Calculations on KAgVF6 (F-43m, No. 216) with PBE+U yield a cell volume of 643.7 Å³ and a number of formula units Z of 4.
Calculations on Li2InGaTe4 (I-42m, No. 121) with r²SCANh yield a cell volume of 498.1 Å³ and a number of formula units Z of 2.
Calculations on MgHfAg4 (Cmmm, No. 65) with HSE yield a cell volume (12 atoms) of 218.8 Å³.
With r²SCAN, we obtain for Ag2TiAl (P2/m) a cell volume (12 atoms) of 200.8 Å³.